Computed values

rhombohedral Li2PbUO6 (R3) / DFT-r2SCAN / in-plane (ab) electron effective mass 2.3 mₑ / electron effective mass along the c axis 0.92 mₑ
orthorhombic GdNiAl4 (Cmcm) / DFT-PBEsol / electrical resistivity at 300 K 21 μΩ-cm